Computed values

Q: What does r2SCAN+rVV10 with HSE06 band edges give for CsCl-type YbIn (110) on a cubic GaN (110) substrate (remark: this method failed a lab check: a barrier's change between two metals on one substrate)?
A: The electron injection barrier is 0.87 eV and the hole injection barrier is 2.13 eV.

Q: What does r2SCAN with HSE06 band edges give for a ZrSi contact on Si (110), with Sc segregated at the interface (remark: this method failed its lab check)?
A: The electron injection barrier is 0.29 eV and the hole injection barrier is 0.83 eV.

Task: estimate the r2SCAN+rVV10 with HSE06 band edges result for the Fe (100)/monolayer α-In2Se3 (tetrahedral In down) contact (remark: the sheet didn't stay whole; this method failed a lab check: a barrier's change between two contacts, against spectra).
Answer: electron injection barrier 0.481 eV and hole injection barrier 1.06 eV

Q: What does r2SCAN+rVV10 with HSE06 band edges give for monoclinic TaSb2 (10-1) on a cubic Rb2O (100) substrate (remark: this method failed a lab check: a barrier's change between two metals on one substrate)?
A: The electron injection barrier is 2.15 eV and the hole injection barrier is 0.601 eV.

Task: estimate the r2SCAN+rVV10 with HSE06 band edges result for Al(111) on Sb2O3(100) (valentinite structure).
Answer: electron injection barrier 1.17 eV

Task: estimate the r2SCAN+rVV10 with HSE06 band edges result for pyrite-type PdSb2 (100) on a tetragonal ZnF2 (110) substrate (remark: this method failed a lab check: a barrier's change between two metals on one substrate).
Answer: electron injection barrier 2.03 eV and hole injection barrier 4.12 eV

Task: estimate the r2SCAN+rVV10 with HSE06 band edges result for Au (111) on top of La-terminated La2SiO5 (010) (X1 oxyorthosilicate structure).
Answer: electron injection barrier 3.44 eV

Q: What does r2SCAN+rVV10 with HSE06 band edges give for hexagonal TiB2 (0001) on a cubic AlAs (111)A substrate (remark: this method failed a lab check: a barrier's change between two metals on one substrate)?
A: The electron injection barrier is 0.776 eV and the hole injection barrier is 1.20 eV.

Q: What does r2SCAN+rVV10 with HSE06 band edges give for P21/m Nb2Se3(10-1) on P213 RuSi(100) (remark: this method failed a lab check: a barrier's change between two metals on one substrate)?
A: The electron injection barrier is 0.45 eV and the hole injection barrier is 0.25 eV.

Q: What does r2SCAN+rVV10 with HSE06 band edges give for tetragonal NbP (001) on an orthorhombic Bi2TeO6 (010) substrate (remark: this method failed a lab check: a barrier's change between two metals on one substrate)?
A: The electron injection barrier is 0.29 eV and the hole injection barrier is 2.67 eV.

In experiments on Cr on ZnSe, the Schottky barrier for electrons is 1.26 eV (Cr/Au contact, vapour-phase-grown ZnSe).
Q: What does r2SCAN with HSE06 band edges give for a Cr contact on ZnSe (110) (remark: this method failed a lab check: a barrier's change between two contacts on one III–V crystal; this method failed a lab check: a barrier's change between two nitrides or other such compounds on Si or Ge)?
A: The electron injection barrier is 0.86 eV and the hole injection barrier is 1.43 eV.

Q: What does r2SCAN+rVV10 with HSE06 band edges give for Cu (001) on top of CaO (001) (rock salt structure)?
A: The electron injection barrier is 2.68 eV.

Q: What does r2SCAN with HSE06 band edges give for a Ti2Pd contact on diamond (110) (remark: this method failed its lab check)?
A: The electron injection barrier is 4.27 eV and the hole injection barrier is 1.02 eV.

Q: What does r2SCAN with hybrid band edges give for amorphous Ca0.6Ta0.4O1.6 on GaN (remark: a learned potential made the glass; this method failed a lab check: barrier for electrons)?
A: The conduction band offset (Ca0.6Ta0.4O1.6 relative to GaN) is 1.793 eV.

Task: estimate the r2SCAN with HSE06 band edges result for a TaAl3 contact on 3C-SiC (110) (remark: this method failed its lab check).
Answer: electron injection barrier 0.75 eV and hole injection barrier 1.47 eV

Task: estimate the r2SCAN+rVV10 with HSE06 band edges result for fluorite-type NiSi2 (110) on a rhombohedral Ba2NF (10-14) substrate (remark: this method failed a lab check: a barrier's change between two metals on one substrate).
Answer: electron injection barrier 0.54 eV and hole injection barrier 1.30 eV

Task: estimate the r2SCAN+rVV10 with HSE06 band edges result for rock-salt PaN (110) on a cubic InAs (110) substrate (remark: this method failed a lab check: a barrier's change between two metals on one substrate).
Answer: electron injection barrier -0.371 eV and hole injection barrier 0.662 eV

Q: What does r2SCAN+rVV10 with HSE06 band edges give for I4/mcm W5Si3(110) on P-3m1 ZrSe2(0001) (remark: this method failed a lab check: a barrier's change between two metals on one substrate)?
A: The electron injection barrier is 0.15 eV and the hole injection barrier is 0.69 eV.

Task: estimate the r2SCAN with HSE06 band edges result for a VNi2Ga contact on β-Ga2O3 (100) (remark: this method failed its lab check).
Answer: electron injection barrier 0.20 eV and hole injection barrier 3.99 eV

Task: estimate the r2SCAN+rVV10 with HSE06 band edges result for hexagonal ZrB2 (10-11) on a tetragonal SnO2 (110) substrate (remark: this method failed a lab check: a barrier's change between two metals on one substrate).
Answer: electron injection barrier -0.346 eV and hole injection barrier 3.20 eV

Task: estimate the r2SCAN+rVV10 with HSE06 band edges result for P63/mmc Mg(0001) on I4/mmm La2O2Te(103) (remark: this method failed a lab check: a barrier's change between two metals on one substrate).
Answer: electron injection barrier 1.09 eV and hole injection barrier 1.52 eV

Q: What does r2SCAN+rVV10 with HSE06 band edges give for tetragonal Ti5Se4 (110) on a cubic MgSe (100) substrate (remark: this method failed a lab check: a barrier's change between two metals on one substrate)?
A: The electron injection barrier is 0.391 eV and the hole injection barrier is 2.15 eV.

Task: estimate the r2SCAN with HSE06 band edges result for a LaPb3 contact on Si (001) (remark: this method failed its lab check).
Answer: electron injection barrier 0.26 eV and hole injection barrier 0.86 eV

Task: estimate the r2SCAN+rVV10 with HSE06 band edges result for Fm-3m Ag(111) on R-3m CaUO4(01-12) (remark: this method failed a lab check: a barrier's change between two metals on one substrate).
Answer: electron injection barrier 0.522 eV and hole injection barrier 3.06 eV

Task: estimate the r2SCAN with hybrid band edges result for an a-ZrO2 gate dielectric on InAs (remark: a learned potential made the glass; this method failed its lab check).
Answer: conduction band offset (ZrO2 relative to InAs) 2.858 eV and valence band offset (InAs relative to ZrO2) 2.354 eV

Q: What does r2SCAN+rVV10 with HSE06 band edges give for hexagonal Nb2GaC (0001) on a perovskite YScO3 (110) substrate (remark: this method failed a lab check: a barrier's change between two metals on one substrate)?
A: The electron injection barrier is 1.79 eV and the hole injection barrier is 4.51 eV.

Task: estimate the r2SCAN+rVV10 with HSE06 band edges result for Cmcm NbB(010) on Fddd RuGa2(111) (remark: this method failed a lab check: a barrier's change between two metals on one substrate).
Answer: electron injection barrier 0.84 eV and hole injection barrier -0.25 eV

Q: What does r2SCAN+rVV10 with HSE06 band edges give for hexagonal TaSi2 (10-10) on a cubic AlP (110) substrate (remark: this method failed a lab check: a barrier's change between two metals on one substrate)?
A: The electron injection barrier is 0.88 eV and the hole injection barrier is 1.39 eV.

Experimentally, Pd on ZnS has a Schottky barrier for electrons of 1.87 eV (300 K, n-type, highest reported value).
Q: What does r2SCAN with HSE06 band edges give for a Pd contact on ZnS (110) (remark: this method failed a lab check: a barrier's change between two contacts on one III–V crystal; this method failed a lab check: a barrier's change between two nitrides or other such compounds on Si or Ge)?
A: The electron injection barrier is 1.62 eV and the hole injection barrier is 1.74 eV.

Task: estimate the r2SCAN with HSE06 band edges result for Rh3Se8 on 6H-SiC(000-1) (remark: this method failed its lab check).
Answer: electron injection barrier 1.59 eV and hole injection barrier 1.32 eV

Task: estimate the r2SCAN with HSE06 band edges result for Mg2Au on 4H-SiC(0001) (remark: this method failed its lab check).
Answer: electron injection barrier 1.19 eV and hole injection barrier 1.95 eV

Task: estimate the r2SCAN with HSE06 band edges result for a LaS contact on InAs (001) (remark: this method failed its lab check).
Answer: electron injection barrier -0.63 eV and hole injection barrier 0.88 eV